Simulation summary

r2SCAN+rVV10 predicts that Fm-3m Al(100) on I-4 Ni3P(110) has a separation work of 2.84 J/m2, a shortest interfacial contact distance of 2.30 Å and a contact potential V_c of -0.482 eV.
r2SCAN+rVV10 gives orthorhombic Ba3GaSb3 (Pnma) a compression modulus of 34 GPa.
r2SCAN predicts that trigonal BaSrPuO6 (P312) has a Sr quadrupolar coupling magnitude of 65.4 MHz, a highest-frequency Sr NQR line of 10.9 MHz, an oxygen electric field gradient (V_zz) of 5.26 ×10²¹ V/m², a η_Q(O) of 0.26, an O quadrupolar coupling magnitude of 3.26 MHz and a highest-frequency O NQR line of 0.964 MHz.
r2SCAN predicts that tetragonal TaNb2W (P4/mmm) has an ε_2 at 0.5 eV excluding the intraband (Drude) term of 22, an ε_2 at 0.75 eV excluding the intraband (Drude) term of 27, an ε_2 at 1 eV excluding the intraband (Drude) term of 15, an ε_2 at 1.25 eV excluding the intraband (Drude) term of 13, an ε_2 at 1.5 eV excluding the intraband (Drude) term of 14 and an ε_2 at 2 eV excluding the intraband (Drude) term of 20.
r2SCAN predicts that rhombohedral BaGa2As2O7 (R32) has a peak center of the strongest Raman line of 621 1/cm, a percentage of the total Raman spectral area in the strongest line of 32, a Raman scattering efficiency S of the strongest mode of 77 ×10⁻⁹ per cm per sr, a Raman scattering efficiency integrated over the whole spectrum of 240 ×10⁻⁹ per cm per sr and a mean optical dielectric constant of 3.04.
r2SCAN+rVV10 gives monoclinic C11H17NO4 (Cc) an electron occupation of the 2p subshell per nitrogen atom of 4.0 and a VBM-referenced center of mass of the occupied N 2p partial DOS of -5.22 eV.
r2SCAN+rVV10 predicts that rhombohedral Y8GeSi3Te4 (R-3m) has a modulus of rigidity (G) of 42.8 GPa, a Young's modulus of 105 GPa, a ν of 0.23, a ρ_calc of 5.24 g/cc, a bulk modulus B of 65.5 GPa and an A_U of 0.74.
r2SCAN predicts that monoclinic CsRbTlF3 (P21/m) has a shortest Tl–F distance of 2.40 Å, a shortest Rb–F distance of 2.67 Å and a shortest Cs–F distance of 2.97 Å.
r2SCAN+rVV10 gives monoclinic C4H11NO2 (P21/c) a m_e* of 1.20 mₑ.
r2SCAN gives Sr2RuH6 (Fm-3m) (at 300 K) a phonon frequency below which 50% of the heat is carried for a grain size of 100 nm of 95 1/cm and a phonon frequency below which 90% of the heat is carried for a grain size of 100 nm of 144 1/cm.
r2SCAN+U predicts that monoclinic Fe2CrO5 (C2/c) has a band gap pressure coefficient of -1.1 meV/GPa, a calculated hydrostatic deformation potential of the gap (dE_g/dlnV) of 0.23 eV, a calculated hydrostatic deformation potential of the lowest direct gap (dE/d ln V) of 0.59 eV, a relative change in magnetic moment per unit volumetric strain, (dM/M)/(dV/V) of 0.21 and a bulk modulus B of 202 GPa.
r2SCAN gives rhombohedral LaSc(BO3)2 (R-3) a lanthanum electric field gradient (V_zz) of -7.00 ×10²¹ V/m², a η_Q(La) of 0.00, a La quadrupolar coupling magnitude of 34.9 MHz, a highest-frequency La NQR line of 7.47 MHz, a scandium electric field gradient (V_zz) of -1.41 ×10²¹ V/m² and a η_Q(Sc) of 0.00.
HSE06+D3(BJ) predicts that Ti4N4At3Br (Fmm2) (on the lattice of Hf4N4At3Br) has a calculated minimum direct band gap of 0.252 eV.
r2SCAN predicts that orthorhombic V12PtGe3 (Pmmm) has a worst-axis ρ_0λ of 21.7 ×10⁻¹⁶ Ω m².
MN15-L predicts that orthorhombic Ca2Pt2Al (Immm) (+1.5% axial strain in the [001] direction) has a calculated band-gap energy of 0.00 eV.
r2SCAN predicts that trigonal Ba5Ga6H2 (P-3c1) has a B/G ratio of 1.87, a compressional wave velocity of 3.28 km/s, a transverse sound velocity of 1.83 km/s, a Debye velocity of 2.04 km/s, a Debye temperature θ_D of 197 K and a lower limit of lattice thermal conductivity of 0.41 W m⁻¹ K⁻¹.
PBEsol+DMFT gives CoIr2Pd3 (R32) (on the lattice of CoNi2Pd3) a maximum dynamically screened moment of a d shell in the paramagnetic state of 0.919 Bohr magnetons, a highest instantaneous on-site magnetic moment of the d electrons of 1.652 Bohr magnetons and a mass enhancement factor of 1.616.
r2SCAN gives tetragonal TaPd6Cu (P4/mmm) a mean atomic volume of 14.7 A^3/atom.
r2SCAN gives orthorhombic Li4Sm3Ge4 (Immm) a stiffness matrix element C44 of 38.4 GPa, a stiffness matrix element C55 of 54.6 GPa and a stiffness matrix element C66 of 67.0 GPa.
PET-OMat-S (machine-learned potential) predicts that cubic CuNiP (F-43m) has a frequency of the lowest Γ-point optical mode (negative values denote imaginary frequencies) of 182.2 1/cm.
r2SCAN with HSE06 band edges gives Ca5Sb3/4H-SiC(000-1) (remark: this method failed its lab check) an electron Schottky barrier of 2.29 eV and a hole Schottky barrier of 0.84 eV.
Stillinger-Weber (force field) gives orthorhombic ordered Zn0.25Hg0.75Te (Amm2) a mean atomic volume of 32.3 A^3/atom.
r2SCAN gives orthorhombic VCrGe2O8 (Imm2) a density of states N(E) averaged over approximately E_F ± 0.4 eV of 0.236 states/eV per atom, a spin polarization near the Fermi level of 99.95 %, a Hill shear modulus of 125.3 GPa, a Young's modulus (Voigt–Reuss–Hill average) of 322.0 GPa, a highest spin magnetic moment among all atomic sites of 2.199 Bohr magnetons and an energy relative to the composition-weighted average of CrGeO4 and VGeO4 in their I41md forms of 3.805 meV/atom.
r2SCAN+U predicts that rhombohedral MgMn2(BO3)2 (R-3) (temperature: 300 K) has a lattice thermal conductivity κ_L of 4.6 W m⁻¹ K⁻¹, an isotopically pure κ_ph of 4.7 W m⁻¹ K⁻¹, a κ_ph with boundary scattering for 100 nm grains of 3.5 W m⁻¹ K⁻¹, a lattice thermal diffusivity of 1.6 mm²/s, a C_V of 2.79 MJ/(m³ K) and a heat-capacity-weighted relative anharmonic linewidth (% of phonon frequency) of 2.8.